DFT results

DFT (r2SCAN) predicts that Ag2CaS4Sb (#119) has a nearest neighbours (Ag–S) of 2.70 Å, a nearest neighbours (Sb–S) of 2.70 Å and a nearest neighbours (Ca–S) of 2.71 Å.
r2SCAN+rVV10 gives a random alloy of Ge0.244Sn0.756Te (Fm-3m) (remark: The cell didn't keep the structure that is given, since the atoms of one kind of site moved 0.12 Å together, so its values are those of a distorted form) a mixing energy of 5.5 meV/atom, an interaction parameter of 0.060 eV per shared site, a density of 6.31 g/cm³ and a volume above Vegard's law of 2.2 %.
DFT (r2SCAN) gives La5AgGa2 (I4/mcm) a cohesive energy of 3.93 eV/atom and a density of 6.42 g/cm³.
DFT (r2SCAN) gives Fe3Ir2Rh4 (#12) a density of 13.2 g/cm³.
r2SCAN+rVV10 gives C16H14N2O3 (#2) an energy above hull of 220 meV/atom, a cohesive energy of 5.14 eV/atom and a density of 1.44 g/cm³.
optB86b-vdW gives AlAu2Hf (#225) a formation energy of -0.53 eV per atom.
DFT (r2SCAN) gives CdMgS2 (#12) an energy above hull of 61 meV/atom, a cohesive energy of 3.35 eV/atom and a density of 4.38 g/cm³.
PBEsol+DMFT gives LiNbO3-type NiO3Pb a largest lasting moment of a d shell in the paramagnet of 0.774 μB, a largest instantaneous moment of a d shell of 1.469 μB and a mass enhancement of the quasiparticles of 2.242.
r2SCAN with HSE06 band edges gives a H interstitial defect (H_{i}) in FeP4Si4 (#1) a transition level above valence band (+1/-1) of 1.57 eV and a transition level below conduction band (+1/-1) of 0.30 eV.
DFT (r2SCAN) predicts that LaO4Ta (#61) has an electron density of states mass of 2.0 m_e, an effective density of conduction states at 300 K of 7.1e+19 per cm³, a distance to the next conduction band of 0.00 eV, a hole mass of 1.9 m_e, a hole density of states mass of 2.7 m_e and an effective density of valence states at 300 K of 1.1e+20 per cm³.
r2SCAN shifted to the HSE06 gap gives BrCa6I2N3 (#164) a refractive index at long wavelengths of 2.18, an electronic permittivity of 4.77, a refractive index at 589 nm of 2.29, a birefringence at long wavelengths of 0.046, a birefringence at 589 nm of 0.052 and a Abbe number of 15.
DFT (r2SCAN) gives BaIn6O12Sr2 (#174) (at 600 K) a cubic forces at classical thermal displacements percent of harmonic of 24, a four phonon percent of heat carrying phonons scattering of 11 and a tunnelling percent of conductivity of 24.